Calculated properties

## corundum (Al2O3), silicon replacing aluminum next to the aluminum vacancy
PBE0 results
remark: Si_Al–v_Al(+2) can rearrange into a lower defect; the host may rearrange around Si_Al–v_Al(+2); Si_Al–v_Al can rearrange into a lower defect; the host may rearrange around v_Al(+1); v_Al can rearrange into a lower defect
binding energy for Si_Al^{1+} + V_Al^{1+} ⇌ (Si_Al-V_Al)^{2+} (> 0 is attractive): 0.10 eV

## monoclinic HfO2 [P2_1/c, #14], barium replacing hafnium next to niobium replacing hafnium
hybrid DFT (HSE06) results
remark: the host may rearrange around Ba_Hf–Nb_Hf(+2); a lower state of Ba_Hf–Nb_Hf(+2) may be missing; the host may rearrange around Ba_Hf(+1); a lower state of Ba_Hf(+1) may be missing
binding energy for Fermi level at the host's own trapped hole's level (> 0 is attractive): 0.19 eV

## monoclinic Ga2O3, zinc replacing gallium next to interstitial lithium
DFT (r2SCAN) results
binding energy for Zn_Ga^{1+} + Li_i^{1+} ⇌ (Zn_Ga-Li_i)^{2+} (> 0 is attractive): -0.01 eV
binding energy for Zn_Ga^{0} + Li_i^{1+} ⇌ (Zn_Ga-Li_i)^{1+} (> 0 is attractive): 0.29 eV
binding energy for Zn_Ga^{1-} + Li_i^{1+} ⇌ (Zn_Ga-Li_i)^{0} (> 0 is attractive): 0.76 eV

## hexagonal La2O3 [P-3m1, #164], nitrogen replacing oxygen next to zirconium replacing lanthanum
DFT (r2SCAN) results
remark: the host may rearrange around N_O(+2)
binding energy for N_O^{2+} + Zr_La^{1+} ⇌ (N_O-Zr_La)^{3+} (> 0 is attractive): 0.57 eV

## rutile (TiO2), aluminum replacing titanium next to magnesium replacing titanium
hybrid DFT (HSE06) results
remark: sensitive to the host's soft mode; the host may rearrange around Al_Ti–Mg_Ti(+1)
binding energy for Al_Ti^{1+} + Mg_Ti^{0} ⇌ (Al_Ti-Mg_Ti)^{1+} (> 0 is attractive): 0.72 eV

## baddeleyite (ZrO2), gallium replacing zirconium next to nitrogen replacing oxygen
PBE0 results
remark: the host may rearrange around N_O(+3)
binding energy for Ga_Zr^{1-} + N_O^{3+} ⇌ (Ga_Zr-N_O)^{2+} (> 0 is attractive): 2.78 eV